Computed values

NbO8P2Yb (space group #12) | r2SCAN | site moments (Yb) -0.39 μB | site moments (Nb) 0.67 μB
Al5Fe2Hf (space group #139) | r2SCAN | site moments (Fe) 2.46 μB